Calculated properties

Within MACE-MPA-0 (machine-learned potential), In4Sn3Pb (C222) is found to have a cell volume per atom of 28.1 Å3/atom.